DFT results

crystal & space group & system & method & result \\
\hline
KPaAs$_2$ (potassium protactinium arsenide) & R$\bar{3}$m & 300 K & r2SCAN+rVV10 & cubic-to-harmonic force ratio in percent at classical thermal displacements 20; percentage of the inverse lifetime of heat-carrying phonons due to four-phonon collisions 8; coherence contribution to lattice thermal conductivity in percent 1 \\
intermetallic Y$_2$CuZn$_3$Al$_4$ & P$\bar{4}$m2 & - & r²SCAN & EFG tensor eigenvalue V$_{zz}$ for Y 3.39 ×10²¹ V/m²; η$_Q$(Y) 0.25; EFG tensor eigenvalue V$_{zz}$ for Cu -1.98 ×10²¹ V/m²; η$_Q$(Cu) 0.00; unsigned quadrupole coupling constant (QCC) of Cu 10.6 MHz; maximum copper nuclear quadrupole resonance (NQR) frequency 5.28 MHz \\
GeNbTe$_4$ & Cmc2$_1$ & - & r2SCAN+rVV10 & closest Ge–Te contact distance 2.68 angstrom; closest Ge–Nb contact distance 2.77 angstrom; closest Nb–Te contact distance 2.85 angstrom \\
intermetallic YZrW$_4$ & F$\bar{4}$3m & - & r²SCAN & real part of the relative permittivity at 633 nm 6.0; imaginary part of the dielectric function at 633 nm 34 \\